Y2Ga2Al3As7 in R3m | DFT (PBEsol) | unit cell volume (hexagonal axes, 42 atoms) 1064 Å³
ilmenite-type ZnGeO3 in R-3 | rigid-ion Morse (force field) | unit cell volume (hexagonal axes) 291.8 Å³ | number of atoms in the cell 30
As4 Ga5 In1 N2 in Pm | DFT (PBE) | cell volume V (12 atoms) 242.4 Å³
Al1 As1 Ga1 N1 in P3m1 | DFT (PBE) | unit cell volume 135.2 Å³ | number of atoms in the cell 8
Mo1 N4 W3 in P-6m2 | PET-OMAD-S (machine-learned potential) | volume of the conventional unit cell 80.40 Å³ | number of formula units Z 1
CaAl2O4 in Cmcm | r2SCAN meta-GGA | volume of the unit cell 265.7 Å³ | number of formula units Z 4 | volume per atom 9.490 Å³
Ge3 Hf5 in P63/mcm | r2SCAN meta-GGA | cell volume (16 atoms) 303.5 Å³ | volume per atom 18.97 Å³
red lead (Pb3O4) | MACE-MPA-0 (machine-learned potential) | volume of the unit cell 551.6 Å³ | number of atoms in the cell 28 | volume per atom 19.70 Å³
BaMg2Ge2 in I4/mmm | OFR2 | conventional cell volume (Z = 2) 240.6 Å³
AuGaHfO3 in P21/c | r2SCAN meta-GGA | unit cell volume 640.8 Å³ | number of atoms in the cell 48
Al6 Mn3 Nb1 V2 in Imm2 | HSE06 hybrid DFT | conventional cell volume (Z = 2) 311.2 Å³
CaMoN3 in C2/m | r2SCAN meta-GGA | unit cell volume 279.2 Å³ | number of atoms in the cell 20 | volume per atom 13.96 Å³